Computed values

With r2SCAN+rVV10, we obtain for amorphous TiO2 (remark: a learned potential made the glass) a density of 3.85 g/cm³.
Calculations on ordered In0.5GaAl0.5O3 in #8 with r2SCAN yield a density of 5.67 g/cm³, an energy above competing phases of 47 meV/atom and a cohesive energy of 5.16 eV/atom.
Calculations on Cr2Fe5Li5O12 in #5 with r2SCAN+U yield a density of 4.68 g/cm³ and an energy above competing phases of 30 meV/atom.
Calculations on ordered In0.5Ga0.25Al0.25Te in #121 with r2SCAN+rVV10 yield a density of 5.75 g/cm³, an energy above competing phases of 41 meV/atom and a cohesive energy of 3.14 eV/atom.
Calculations on amorphous Ta54Ti36Hf10 oxide with r2SCAN+rVV10 (remark: a learned potential made the glass) yield a density of 6.70 g/cm³.
Calculations on TaInO in #166 with r2SCAN yield a density of 8.86 g/cm³, an energy above competing phases of 135 meV/atom, a cohesive energy of 5.72 eV/atom and a states at Fermi level of 0.48 per eV per atom.
With PBEsol, we obtain for Zr2B2C in #194 a density of 6.44 g/cm³, an energy above competing phases of 30 meV/atom and a states at Fermi level of 0.10 per eV per atom.
Calculations on Nb6BiS8 in #147 with r2SCAN yield a density of 6.21 g/cm³.
With r2SCAN, we obtain for ZrSbO4 in #2 a density of 5.97 g/cm³, an energy above competing phases of 73 meV/atom and a cohesive energy of 5.81 eV/atom.
With r2SCAN, we obtain for SnPdRhSrSb in #129 a density of 7.87 g/cm³.
With r2SCAN, we obtain for Fe76B14Nb10 metallic glass (remark: a learned potential made the glass) a density of 7.60 g/cm³.
Calculations on a-As10Ge10Te58Se22 with r2SCAN+rVV10 (remark: a learned potential made the glass) yield a density of 5.185 g/cm³, a Young's modulus of 18.5 GPa, a mean coordination of 2.38, a mean bond length of 2.624 Å and a formation energy of 0.0258 eV/atom.